Computed values

Formula; Symmetry; System; Theory; Remark; Electron effective mass [m0]; observed
ThCr2Si2-type BaCu2S2; -; -; PBEsol; -; 0.18; -
Ga2 Mg1 N4 Si1; #121; -; r2SCAN; -; 0.29; -
rocksalt CaTe; #225; -; r2SCAN; -; 0.37; -
Al1 B2 N3; #44; -; r²SCAN+D4; -; 0.40; -
Br1 Cr1 O1; #59; -; r²SCAN+rVV10; -; 1.58; -
KLuO2; R-3m; -; r2SCAN; -; 0.59; -
rocksalt CaSe; -; -; TASK; -; 0.40; -
B2 Ca2 O5; #14; -; r2SCAN; -; 0.54; -
ordered CsI0.5Br0.5; #47; superlattice with 3/3 periodicity; PBE+D3(BJ); -; 0.29; -
Hg1 O6 Ra2 W1; #225; -; r2SCAN; -; 0.36; -
Au1 Cs1; #221; -1.2% [001] uniaxial strain; PBE; doubtful; 0.23; -
Ga3 O8 Sc1 Zn2; #166; -; r²SCAN+D3(BJ); -; 0.29; -
YGaN2; P-4m2; -; PBE; -; 0.22; -
Ge1 Se1; -; two-dimensional crystal, +0.8% in-plane uniaxial strain perpendicular to the shortest lattice vector; PBE; doubtful: the k-points may have missed a band edge, or a crossing of bands; 0.31; -
Ag1 Ga1 S1 Se1; #24; -; WC; -; 0.09; -
rutile SnO2; P42/mnm; -; GLLB-SC; -; 0.25; electron mass 0.3 m_e (density-of-states)
MgZnSSe; P3m1; -; MS2; -; 0.20; -
C1 Ge1; #166; under uniaxial strain of +2.4% in the [0001] direction, other dimensions fixed; RPBE; -; 0.30; -
ordered AlP0.5Sb0.5; #115; -; SCAN; -; 0.27; -
O8 Si3 Ti1; #65; ε_biax = -2.4% in the (100) plane, all other strains zero; LDA; -; 1.62; -
wurtzite BP; #186; pressure: 4 GPa; WC; -; 0.34; BP (zincblende, F-43m) at ambient pressure: electron mass 0.67 m_e (300 K)
C1 N1 Na1 O1; #160; pressure: 7.5 GPa; SCAN; -; 0.59; -
ZnAlInSe4; I-4; -; PBE; -; 0.15; -
CdZnS2; P-4m2; at 1 GPa; LDA; -; 0.13; -